Crystal, Space group, Theory, Remark, Net moment per formula unit [μB]
TlAgHgSe3, Cm, DFT-HSE06, -, 0.00
Cu2BeGeSe4, I-42m, DFT-HSE06, -, 0.00
CuCoAl, P-62m, DFT-PBEsol, another spin order may be lower, 0.58
Al7 Ga1 Sb8, "F-43m, #216", r²SCAN+rVV10, -, 0.00
Bi2 Ni1 O6 Ru1, "P21/c, #14", r²SCAN+U, -, 0.00
Bi3 Sr1, "Pm-3m, #221", DFT-r2SCAN, -, 0.00
Sb1 Te4 Y4, "I4/m, #87", DFT-r2SCAN, -, 0.00
Pt3 Te8 V1, "P2/m, #10", DFT (LDA), another spin order may be lower, 1.9
Br6 In1 Li3, "C2/c, #15", r²SCAN+rVV10, -, 0.00
Nb2GeC MAX phase, P63/mmc, r²SCAN+rVV10, -, 0.00
Sb1 Ta1 Zr1, "I4/mmm, #139", DFT-r2SCAN, -, 0.00
Cl1 O3 Rb1 Re1, "P21/m, #11", PBEsol+SOC, -, 0.22
Magnéli phase V7O13, -, DFT-HSE06, -, 9.0
Al1 C2 Ta2 Zr1, "P63/mmc, #194", DFT-r2SCAN, -, 0.00
Cd1 Li3 Sb3 Zn2, "Imm2, #44", DFT-r2SCAN, -, 0.00
Au10 Cr1 Hg2 Mg3, "Pmm2, #25", DFT-PBE, another spin order may be lower, 3.55
FePdP, P4/nmm, r²SCAN+SOC, other calculations of this phase find no net moment, 0.92
Co1 Fe2, "I4/mmm, #139", DFT-HSE06, -, 7.71
Co1 S2, "Pa-3, #205", DFT-PBE, -, 0.96
B2 W3, "P4/mbm, #127", DFT-r2SCAN, -, 0.00
Al2 Fe3 Si4, "Cmcm, #63", r²SCANh, -, 0.00
Ce1 La1 Si2, "Pmc21, #26", DFT-r2SCAN, -, 1.95
Se2 Te4 V3, "P-6m2, #187", DFT-HSE06, another spin order may be lower, 3.10
Mn2 Na3 Se6 Ti1, "C2/m, #12", DFT-r2SCAN, -, 9.0